{"formula": "NbMoMn4InSn", "sg": "P4/mmm", "xc": "r2SCAN", "conventional cell volume (Z = 1) [Å³]": 131.3, "volume per atom [Å³]": 16.41}
{"formula": "In₃AsSb₂", "sg": "Imm2", "xc": "PBEsol", "conventional cell volume [Å³]": 389.0, "number of atoms in the cell": 12, "volume per atom [Å³]": 32.41}
{"formula": "AsTe2", "sg": "C2/m", "xc": "r2SCAN+rVV10", "conventional cell volume [Å³]": 353.4, "number of atoms in the cell": 12}
{"formula": "Ca2Ni3CuGe2", "sg": "P3m1", "xc": "HSE06", "conventional cell volume (Z = 1) [Å³]": 142.3}
{"formula": "Al₃GaAs₂Sb₂", "sg": "Cm", "xc": "PBEsol+D3(BJ)", "conventional cell volume [Å³]": 402.1, "number of formula units Z": 2, "volume per atom [Å³]": 25.13}
{"formula": "Ca2ZnH3O3F3", "sg": "Cm", "xc": "SevenNet-0+D3(BJ) (machine-learned potential)", "conventional cell volume (24 atoms) [Å³]": 313.5}
{"formula": "Y₃C₆S₂", "sg": "P-3m1", "xc": "r2SCAN", "conventional cell volume (Z = 1) [Å³]": 159.3}
{"formula": "La", "sg": "C2/m", "xc": "r2SCAN+rVV10", "conventional cell volume [Å³]": 1782, "number of atoms in the cell": 48, "volume per atom [Å³]": 37.12}
{"formula": "Nb₁₂Li₇N₂₄", "sg": "P-1", "xc": "r2SCAN", "conventional cell volume [Å³]": 520.1, "number of atoms in the cell": 43}
{"formula": "Fe3GaAl", "sg": "R-3m", "xc": "r2SCAN", "conventional cell volume (hexagonal axes, 30 atoms) [Å³]": 409.8, "volume per atom [Å³]": 13.66}
{"formula": "SnAg", "sg": "P63/mmc", "xc": "PET-MAD-S 1.6 (machine-learned potential)", "conventional cell volume [Å³]": 92.74, "number of formula units Z": 2, "volume per atom [Å³]": 23.18}
{"formula": "AlAgSe₂", "sg": "P4₂/m", "xc": "PBEsol", "conventional cell volume (Z = 2) [Å³]": 224.6, "volume per atom [Å³]": 28.08}
{"formula": "RhYH₆", "sg": "R-3m", "xc": "HSE06", "conventional cell volume (hexagonal axes, Z = 3) [Å³]": 195.5, "volume per atom [Å³]": 8.145}
{"formula": "PdFe₅", "sg": "P2/m", "xc": "MACE-MPA-0 (machine-learned potential)", "conventional cell volume (Z = 1) [Å³]": 75.75}
{"formula": "MoSi₂", "sg": "Cccm", "xc": "PBE", "conventional cell volume [Å³]": 325.4, "number of atoms in the cell": 24, "volume per atom [Å³]": 13.56}
{"formula": "GaRhSr", "sg": "P4/nmm", "xc": "OFR2", "conventional cell volume (6 atoms) [Å³]": 138.9, "volume per atom [Å³]": 23.16}
{"formula": "Sc4TlAl", "sg": "P-6m2", "xc": "r2SCAN", "conventional cell volume (6 atoms) [Å³]": 133.3}
{"formula": "Dy₂SrO₄", "sg": "Pnma", "xc": "r2SCAN", "conventional cell volume (Z = 4) [Å³]": 408.2}
{"formula": "CaYAgAu", "sg": "F-43m", "xc": "r2SCAN", "conventional cell volume (Z = 4) [Å³]": 374.2, "volume per atom [Å³]": 23.39}
{"formula": "NaHF2", "sg": "R-3m", "xc": "r2SCAN", "conventional cell volume (hexagonal axes) [Å³]": 139.4, "number of atoms in the cell": 12}
{"formula": "NiTiSi₄", "sg": "R-3m", "xc": "HSE06", "conventional cell volume (hexagonal axes) [Å³]": 260.3, "number of atoms in the cell": 18}
{"formula": "cubic CdSe", "sg": "F-43m", "xc": "PET-MAD-S 1.6 (machine-learned potential)", "conventional cell volume (Z = 4) [Å³]": 230.8}
{"formula": "MgZnSSe", "sg": "P63mc", "xc": "r2SCAN", "conventional cell volume [Å³]": 182.2, "number of formula units Z": 2}
{"formula": "Zn₄NiPtScLa", "sg": "Amm2", "xc": "r2SCAN", "conventional cell volume (16 atoms) [Å³]": 285.5}
{"formula": "IrNiCuAl3", "sg": "P4mm", "xc": "vdW-DF2", "conventional cell volume [Å³]": 82.58, "number of atoms in the cell": 6, "volume per atom [Å³]": 13.76}
{"formula": "AlSc₂N₃", "sg": "Immm", "xc": "PET-MAD-S 1.6 (machine-learned potential)", "conventional cell volume [Å³]": 124.2, "number of atoms in the cell": 12}
{"formula": "HfVB2", "sg": "Pmc21", "xc": "PET-MAD-S 1.6 (machine-learned potential)", "conventional cell volume [Å³]": 88.17, "number of formula units Z": 2, "volume per atom [Å³]": 11.02}
{"formula": "Mn₃Si", "sg": "Pm-3n", "xc": "PBEsol", "conventional cell volume [Å³]": 84.85, "number of formula units Z": 2}
{"formula": "TaBeAl", "sg": "P63/mmc", "xc": "r2SCAN", "conventional cell volume [Å³]": 82.32, "number of formula units Z": 2, "volume per atom [Å³]": 13.72}
{"formula": "Ni₃Pt₃Si₂", "sg": "Pmmm", "xc": "PBE", "conventional cell volume [Å³]": 103.4, "number of atoms in the cell": 8}
{"formula": "TiLi₃KO₄", "sg": "P-1", "xc": "r2SCAN", "conventional cell volume [Å³]": 421.6, "number of formula units Z": 4}
{"formula": "antifluorite K₂O", "xc": "r2SCAN", "conventional cell volume (12 atoms) [Å³]": 257.9}